- CsRbSe in P4/nmm, 1 + 1 superlattice: PET-OMat-S (machine-learned potential) E_f -1.1 eV/atom
- Ge1 Pb3 S4 in R3m: a calculation of effective masses (r²SCAN on HSE06's structure, without spin-orbit coupling) average hole effective mass 0.32 m0, electron density-of-states effective mass 0.20 m0, smallest principal value of the conduction-band effective mass tensor 0.20 m0, electron effective mass in the heaviest direction 0.23 m0, energy separation to the next conduction band at the CBM 0.54 eV, valence-band DOS effective mass 0.31 m0
- Cu1 Li2 Sn1 in F4̄3m: r²SCAN, from the optical spectrum Drude plasma energy ħω_p 6.82 eV
- B6 Cu7 S6 in R3̄: HSE06 computed band-gap energy 1.5 eV
- CrSb3O6 in Ima2: r²SCAN+U maximum on-site magnetic moment 2.43 Bohr magnetons, μ0M 0.00 T, ferromagnetic stabilization energy relative to the lowest competing magnetic order -40 meV per magnetic atom
- 2H-WSSe, atomically thin sheet, 3 layers: PBE+D3(BJ) cleavage energy 0.7 J/m^2
- In2GaN3 in Immm: PBEsol (remark: without LO-TO splitting) maximum zone-center phonon frequency (no LO-TO splitting) 538 cm⁻¹
- Ac2 Mg1 O6 Sn1 in R3̄: DD-r²SCANH with spin-orbit coupling Eg^dir − Eg (DD-r2SCANH) 0.12 eV
- Cu1 Mn1 Ni1 O6 Tm1 in R3: r2SCAN E_f -2.0 eV/atom
- tetragonal CsPb2Br5 in I4/mcm: r²SCAN+rVV10 volume 33 Å3/atom
- GaAl3Sb2As2 in P-4m2: PET-OMat-S (machine-learned potential) K0 56 GPa
- Lu1 S2 Ta1 in P6̄m2: PET-OMat-S (machine-learned potential) frequency of the lowest Γ-point optical mode (negative values denote imaginary frequencies) -41.72 cm⁻¹